Calculated properties

* monoclinic HfO2, La_Hf–Al_Hf pair: HSE06 (remark: the host may rearrange around Al_Hf–La_Hf(0)) (0/2−) charge transition level above the VBM 1.63 eV, (0/2−) charge transition level below the CBM 4.06 eV